1. Ca5Au2 in C2/c, ε_[010] = -1.2%, uniaxial: r2SCAN first-shell Au bond distance (max.) 3.643 angstrom, mean transverse strain ε_trans 0.409 %
2. C16H13Br2NO in P21/m: r²SCAN+rVV10 computed min. direct gap 2.26 eV
3. Pr2GaSbO7 in Imma: r²SCAN shifted to the HSE06 gap n_∞ 2.00, electronic part of the relative permittivity (ε_el) 3.98, real refractive index (589 nm) 2.03, long-wavelength birefringence 0.027, birefringence at 589 nm 0.028, Abbe number (ν_d) 37
4. Na2CeTiCl8 in P2/m: r²SCAN+U+rVV10 local magnetic moment on Ce 1.00 μB, local magnetic moment on Ti 0.82 μB
5. Ba2(CO3)F2 in Pbcn: HSE06 computed min. direct gap 6.85 eV, computed SOC-corrected band gap 6.85 eV
6. CsGaCl3 in Fm-3m: r²SCAN+rVV10 net magnetic moment μ 0.00 μB per atom
7. BiNiCrO5 in P-1: r²SCAN+U bulk modulus B 70 GPa
8. SrTiGe2O7 in C2, conduction electrons: HSE06+SOC (remark: The electrons are so heavy that they may hop rather than move in bands, which the calculation assumes) S at carrier concentration 1e+18 cm⁻³ and T = 600 K -798 μV/K, S at carrier concentration 1e+19 cm⁻³ and T = 600 K -599 μV/K, S at carrier concentration 1e+20 cm⁻³ and T = 600 K -401 μV/K, S at carrier concentration 1e+21 cm⁻³ and T = 600 K -200 μV/K
9. Hf2Rh2In in P4/mbm: r2SCAN average Bader volume of Hf 13.7 Å³, average Bader volume of Rh 21.3 Å³, average Bader volume of In 21.8 Å³
10. C10H10Br4MnN2 in C2/c: r²SCAN+rVV10 and HSE06 static k value 6.3
11. CuAgGa in C2/m: r2SCAN average Bader volume of Cu 12.7 Å³, average Bader volume of Ag 17.9 Å³, average Bader volume of Ga 14.5 Å³
12. FeGaAl in I4mm: r2SCAN average volume per atom 12.9 Å3/atom
13. Zr2IrSi in Amm2: r2SCAN volume-specific absorption cross-section σ_abs/V of a small sphere in H₂O (400–700 nm) 14 μm²/μm³, volume-specific absorption cross-section σ_abs/V of a small sphere in H₂O (700–1350 nm) 3.6 μm²/μm³
14. rhombohedral aluminum carbide in R-3m, [1-100], [0001] shear strain component = +1.12%: mBEEF computed minimum direct energy gap 2.491 eV
15. Ba2FeTeO6 in I4/mmm: r²SCAN+U shifted to the HSE06 gap computed absorption onset energy minus bandgap 2.02 eV, lowest photon energy with direct absorption coefficient α_dir ≥ 10 μm⁻¹ 4.42 eV, linear absorption coefficient (direct transitions, 589 nm) 0.00 per μm, photovoltaic efficiency limit of a 0.5 μm film from direct optical transitions 0.9 %
16. La5Pt2Si2 in Cmce: r2SCAN electronic DOS at the Fermi energy 0.90 per eV per atom